formula, space group, functional, result
rhombohedral Ga5N3P2, R3m, r²SCAN, volume of the unit cell (hexagonal axes) 439.2 Å³; number of formula units Z 3; volume per atom 14.64 Å³
trigonal magnesium alanate, P-3m1, PBEsol+D3(BJ), cell volume V (11 atoms) 126.9 Å³
rhombohedral CsBaN3O6, R3, r²SCAN, cell volume V (hexagonal axes) 625.6 Å³; number of atoms in the cell 33; volume per atom 18.96 Å³
tetragonal BaAlAu2Ga, I-4m2, HSE12, unit cell volume 234.1 Å³; number of formula units Z 2